Simulation summary

1. A15 Mo3Ga [Pm-3n, no. 223]: HSEsol calculated E_gap 0.00 eV [experimental value: band gap 0 eV (A15, a metal, no gap)]
2. La5Ag4Sn [P4/mmm]: LDA calculated E_gap 0.00 eV
3. Al6P5As [C222, no. 21], at 3 GPa: HSE06 calculated E_gap 2.10 eV
4. NiAuSe4 [P2/m, no. 10]: r2SCAN calculated E_gap 0.00 eV